Within DFT (r2SCAN), HfGa2-type TiAl2 is found to have a rms displacement at 298 K (Ti, c) of 0.062 Å, a rms displacement at 298 K (Ti, perpendicular to c) of 0.065 Å, a rms displacement at 298 K (Al, c) of 0.073 Å and a rms displacement at 298 K (Al, perpendicular to c) of 0.071 Å. V5Sb4 (I4/m) was studied in DFT (r2SCAN), where its rms displacement at 298 K (V, c) equals 0.086 Å, its rms displacement at 298 K (V, perpendicular to c) equals 0.076 Å, its rms displacement at 298 K (Sb, c) equals 0.077 Å and its rms displacement at 298 K (Sb, perpendicular to c) equals 0.079 Å.